r2SCAN+rVV10 gives PdSr6Sb2 in P-62m a total magnetic moment per formula unit of 0.7 μB.